Computed values

| Compound | Symmetry | Theory | Remark | Result |
|---|---|---|---|---|
| rhombohedral cobalt nickel silicide CoNiSi4 | R-3m | PBEsol | - | unit-cell volume (hexagonal axes) 456.0 Å³; number of atoms in the cell 36; volume per atom 12.67 Å³ |
| YBiOS2 | Ima2 | mBEEF | - | unit cell volume (20 atoms) 416.8 Å³ |
| rock-salt SrO | Fm-3m | r²SCAN+rVV10 | - | unit-cell volume 136.8 Å³; number of formula units Z 4 |
| rhombohedral MoNa3O3F3 | R3 | r2SCAN | - | cell volume (hexagonal axes) 393.6 Å³; number of formula units Z 3 |
| orthorhombic GaInNAs | Pmm2 | MACE-MPA-0 (machine-learned potential) | doubtful: it relaxed to a cell whose proportions differ from the given one's by over 8% | cell volume 230.4 Å³; number of atoms in the cell 12 |
| orthorhombic Rh3RuCsGeAs2 | Cmmm | r2SCAN | - | unit cell volume (32 atoms) 671.4 Å³ |
| monoclinic titanium molybdenum carbide Ti5MoC6 | C2/m | r2SCAN | - | cell volume (24 atoms) 242.6 Å³ |
| tetragonal Ti2Be4Sr9BaN12 | P4/nmm | r2SCAN | - | unit cell volume 938.6 Å³; number of formula units Z 2 |